First-principles data

PET-MAD-S 1.6 (machine-learned potential) run on Al3GaB2N6 [P3m1, No. 156] finished: volume of the conventional unit cell = 108.9 Å³, number of atoms in the cell = 12
r2SCAN run on La2TiRh3P4 [P-4m2] finished: volume of the conventional unit cell = 175.1 Å³, number of formula units Z = 1
r²SCAN+SOC run on CSi3Ge4 [P3m1] finished: volume of the conventional unit cell = 151.8 Å³, number of formula units Z = 1, volume per atom = 18.98 Å³
PBEsol run on Si3P4 [P63/m, No. 176] finished: volume of the conventional unit cell (14 atoms) = 297.4 Å³
r2SCAN run on Cu7Sc2Ba [R-3m, No. 166] finished: volume of the conventional unit cell (hexagonal axes, Z = 3) = 575.1 Å³
MACE-MPA-0+D3(BJ) (machine-learned potential) run on BaOCl [C2/m, No. 12] finished: volume of the conventional unit cell = 293.7 Å³, number of atoms in the cell = 12
r2SCAN run on Al2NiPt [Pm-3m, No. 221] finished: volume of the conventional unit cell = 209.3 Å³, number of formula units Z = 4
r²SCAN+rVV10 run on Sr6Te5Se [C2/m, No. 12] finished: volume of the conventional unit cell = 861.6 Å³, number of atoms in the cell = 24
LDA run on InCdTlI3Br3 [P1, No. 1] (remark: doubtful: it relaxed to a cell whose proportions differ from the given one's by over 8%) finished: volume of the conventional unit cell = 293.3 Å³, number of atoms in the cell = 9, volume per atom = 32.59 Å³
PBEsol run on FeK2O4 [Cmcm, No. 63] finished: volume of the conventional unit cell (28 atoms) = 491.0 Å³
PBEsol run on Hf2BiKO6 [Pmm2, No. 25] finished: volume of the conventional unit cell (Z = 1) = 138.9 Å³
PBEsol run on InAl3Sb3As [P1] finished: volume of the conventional unit cell (16 atoms) = 460.0 Å³, volume per atom = 28.75 Å³
r2SCAN run on Ag4MgY3 [P4/mmm, No. 123] finished: volume of the conventional unit cell (8 atoms) = 180.6 Å³
mBEEF run on AlV3 [Pm-3n, No. 223] (remark: doubtful) finished: volume of the conventional unit cell (Z = 2) = 108.8 Å³
r2SCAN run on Sn2AuPd9 [P4/mmm, No. 123] finished: volume of the conventional unit cell (12 atoms) = 190.4 Å³
PBEsol run on ordered GeTe1.75Se0.25 [P3m1, No. 156] finished: volume of the conventional unit cell (12 atoms) = 312.0 Å³, volume per atom = 26.00 Å³
RPBE run on L12 Ir3Nb finished: volume of the conventional unit cell = 60.98 Å³, number of atoms in the cell = 4
MACE-MPA-0+D3(BJ) (machine-learned potential) run on GaAlS3 [C2/m] finished: volume of the conventional unit cell = 375.6 Å³, number of atoms in the cell = 20
HSE06 run on Pd3Ti [I4/mmm, No. 139] finished: volume of the conventional unit cell (8 atoms) = 118.2 Å³
HISS run on Ag4Zr [I4/m, No. 87] finished: volume of the conventional unit cell = 181.4 Å³, number of atoms in the cell = 10, volume per atom = 18.14 Å³
rSCAN run on Pb2TeS [P4/mmm, No. 123] finished: volume of the conventional unit cell = 123.7 Å³, number of formula units Z = 1, volume per atom = 30.93 Å³
MACE-MPA-0 (machine-learned potential) run on GaSc4In2N7 [Imm2, No. 44] finished: volume of the conventional unit cell (Z = 2) = 326.3 Å³, volume per atom = 11.65 Å³
r2SCAN run on Li11Co2N7 [P1] finished: volume of the conventional unit cell (20 atoms) = 185.4 Å³
PET-MAD-S 1.6 (machine-learned potential) run on Ga3Cu3SiSe8 [P-4, No. 81] finished: volume of the conventional unit cell (15 atoms) = 337.4 Å³